compound & space group & system & functional & result & expt. \\
\hline
Sb2Ti & I4/mcm & - & r²SCAN & formation energy from the elements -0.42 eV/atom & - \\
C15 ZrMo2 & Fd-3m & at 2.5 GPa & PBEsol & average DOS within approximately ±0.2 eV of the Fermi level 0.539 states/eV per atom; Drude ħω_p (rms average over x, y and z) 5.177 eV; direction-averaged ρλ 11.29 10⁻¹⁶ Ω m² & - \\
Si5C3 & Pm & at 12 GPa & vdW-DF2 & average DOS within approximately ±0.2 eV of the Fermi level 0.225 states/eV per atom & - \\
F3Na4O2Sc & R-3m & - & r²SCAN & ρ 3.17 g cm⁻³; signed distance to the hull of all other phases (positive above) 3 meV atom⁻¹; crystal binding energy relative to isolated atoms 4.68 eV/atom & - \\
IOSc & C2/m & - & r2SCAN+D4 & average volume per atom 22.5 Å³/atom & - \\
ClLiNNb & P-6m2 & +2.4% (0001) biaxial strain & PBE+D3(BJ) & ε_zz (z normal to the (0001) plane) -0.503 % & - \\
NaNCO & R3m & +1.2% biaxial strain in the (0001) plane & r²SCAN & unit-cell edge length a 3.604 Å; cell parameter along the c axis 14.99 Å; ρ 1.921 g cm⁻³; average nearest-neighbor distance 1.506 Å; minimum first-shell coordination distance d_min of N 1.187 Å; d_max from N to its first coordination shell 1.187 Å & unstrained NaNCO (F5_1 type, R3m): density 1.937 g/cm³; unstrained NaNCO (R3m): a = 3.576, c = 15.1 Å \\
BaGe2 & P6/mmm & (1 0 0)-oriented surface & r2SCAN+rVV10 & electron work function 3.03 eV & - \\